- (31-1)-oriented monoclinic Fe3Pd4 surface (C2/m, No. 12), Fe3Pd4 termination above Fe3Pd4: DFT (r2SCAN) outward relaxation of surface Pd atoms relative to the slab center 0.01 angstrom
- (010)-oriented monoclinic Mg2HgSe3 surface (Cc, No. 9), MgHgSe2 termination above Mg2Se2: r²SCAN+rVV10 outward relaxation of surface Se atoms relative to the slab center 0.17 angstrom, outward relaxation of surface Hg atoms relative to the slab center -0.51 angstrom, outward relaxation of surface Mg atoms relative to the slab center -0.48 angstrom
- (1110)-oriented tetragonal ordered Mg0.4Cd0.6Te0.2S0.8 surface (I-4m2, No. 119), CdS termination above Mg: r²SCAN+rVV10 outward relaxation of surface Cd atoms relative to the slab center -0.50 angstrom, outward relaxation of surface S atoms relative to the slab center 0.02 angstrom
- (100)-oriented cubic La3Bi5O12 surface (I-43m, No. 217), half a plane of La2Bi4 termination above Bi: DFT (r2SCAN) outward relaxation of surface La atoms relative to the slab center -0.08 angstrom, outward relaxation of surface Bi atoms relative to the slab center -0.21 angstrom
- (103)-oriented tetragonal CeRh2Ge2 surface (I4/mmm, No. 139), Rh termination above Ge: DFT (r2SCAN) outward relaxation of surface Rh atoms relative to the slab center -0.57 angstrom
- (101)-oriented tetragonal CoPt2 surface (I4/mmm, No. 139), half a plane of Co termination above Pt: DFT (r2SCAN) outward relaxation of surface Co atoms relative to the slab center -0.32 angstrom
- (112)-oriented tetragonal ordered BeTe0.5Se0.5 surface (P-4m2, No. 115), Be2TeSe termination above Be2TeSe: DFT (r2SCAN) outward relaxation of surface Be atoms relative to the slab center -0.46 angstrom, outward relaxation of surface Te atoms relative to the slab center 0.25 angstrom, outward relaxation of surface Se atoms relative to the slab center 0.00 angstrom
- (100)-oriented monoclinic La2NiAgZn surface (P21/m, No. 11), Zn termination above Ag: DFT (r2SCAN) outward relaxation of surface Zn atoms relative to the slab center -0.31 angstrom
- Ba2Sb3 (P21/c), (10-1) surface, ending in Sb over 4 Sb: r²SCAN+rVV10 outward relaxation of surface Sb atoms relative to the slab center -0.46 angstrom
- (11-20)-oriented trigonal ScRh3Ga2 surface (P-3m1, No. 164), ScRh3Ga2 termination above ScRh3Ga2: DFT (r2SCAN) outward relaxation of surface Sc atoms relative to the slab center 0.14 angstrom, outward relaxation of surface Ga atoms relative to the slab center 0.09 angstrom
- (110)-oriented tetragonal Ti2Rh surface (I4/mmm, No. 139), Ti2Rh termination above Ti2Rh: DFT (r2SCAN) outward relaxation of surface Ti atoms relative to the slab center -0.03 angstrom, outward relaxation of surface Rh atoms relative to the slab center -0.11 angstrom
- (10-12)-oriented hexagonal CaAuSb surface (P63/mmc, No. 194), AuSb termination above 2 Ca: DFT (r2SCAN) outward relaxation of surface Au atoms relative to the slab center -0.87 angstrom, outward relaxation of surface Sb atoms relative to the slab center 0.10 angstrom
- (10-1)-oriented monoclinic SrMg3Ga surface (P21/m, No. 11), Sr termination above Mg: DFT (r2SCAN) outward relaxation of surface Sr atoms relative to the slab center -0.26 angstrom
- InGeSe3 (P-31m), (10-13) surface, ending in Se over Se, Ge (out of GeSe), Se (out of GeSe), In, Se and Se: r²SCAN+rVV10 outward relaxation of surface Se atoms relative to the slab center -0.08 angstrom
- (100)-oriented orthorhombic CaMg4Ag surface (Pmma, No. 51), half a plane of Mg termination above Mg and CaMgAg: DFT (r2SCAN) outward relaxation of surface Mg atoms relative to the slab center -0.12 angstrom
- (100)-oriented orthorhombic Tb3InS6 surface (Pnnm, No. 58), S termination above half a plane of Tb, TbS and 2 S: DFT (r2SCAN) outward relaxation of surface S atoms relative to the slab center -0.07 angstrom